Simulation summary

When Sr₂Mn₂BiAs₃ in Imm2 is calculated with HSE06 hybrid DFT, the cell volume V (16 atoms) is 406.9 Å³ and the volume per atom is 25.43 Å³. We ran DFT (PBEsol) on NaYIr₅Cu₅ in Cmm2 and found that its cell volume V is 371.6 Å³ and its number of formula units Z is 2.